{"compound": "YAlWO₆", "space_group": "P3̄1c, no. 163", "method": "r²SCAN", "theoretical Eg^dir (with SOC) [eV]": 3.49}
{"compound": "KTaSiS₅", "space_group": "P1̄, no. 2", "method": "r²SCAN", "theoretical Eg^dir (with SOC) [eV]": 1.16}
{"compound": "Cs₂Ac₂Ti₃O₁₀", "space_group": "I4/mmm, no. 139", "method": "r²SCAN", "theoretical Eg^dir (with SOC) [eV]": 2.35}
{"compound": "ordered MgSnAs₁.₅P₀.₅", "space_group": "C2, no. 5", "method": "r²SCAN+rVV10", "theoretical Eg^dir (with SOC) [eV]": 1.13}
{"compound": "NaCaBiO₃", "space_group": "C2/c, no. 15", "method": "r²SCAN", "theoretical Eg^dir (with SOC) [eV]": 1.84}
{"compound": "NaBiTe₂", "space_group": "R3̄m, no. 166", "method": "r²SCAN+rVV10", "theoretical Eg^dir (with SOC) [eV]": 0.73}
{"compound": "In₂SnBr₂Cl₂", "space_group": "C2/m, no. 12", "method": "r²SCAN+rVV10", "theoretical Eg^dir (with SOC) [eV]": 1.71}
{"compound": "Ba₃WO₆", "space_group": "P2₁/c, no. 14", "method": "r²SCAN", "theoretical Eg^dir (with SOC) [eV]": 3.36}
{"compound": "TlH6As3O11", "space_group": "C2/m", "method": "r²SCAN", "theoretical Eg^dir (with SOC) [eV]": 4.30}
{"compound": "Ba₂ZnHfS₅", "space_group": "Cmc2₁, no. 36", "method": "r²SCAN+rVV10", "theoretical Eg^dir (with SOC) [eV]": 1.40}
{"compound": "Ba₃Te₂Se", "space_group": "P3̄m1, no. 164", "method": "r²SCAN+rVV10", "theoretical Eg^dir (with SOC) [eV]": 2.05}
{"compound": "BaSb₂O₄", "space_group": "C2/m, no. 12", "method": "r²SCAN+rVV10", "theoretical Eg^dir (with SOC) [eV]": 3.37}
{"compound": "Cs₂UO₄", "space_group": "I4/mmm, no. 139", "method": "r²SCAN", "theoretical Eg^dir (with SOC) [eV]": 1.74}
{"compound": "Cs₂Pt₃Po₄", "space_group": "Fmmm, no. 69", "method": "r²SCAN+rVV10", "theoretical Eg^dir (with SOC) [eV]": 0.57}
{"compound": "CsBa₂SnS₄Cl", "space_group": "P2₁/c, no. 14", "method": "r²SCAN+rVV10", "theoretical Eg^dir (with SOC) [eV]": 3.12}
{"compound": "Bi4MgO9", "space_group": "P2/c", "method": "r²SCAN", "theoretical Eg^dir (with SOC) [eV]": 1.78}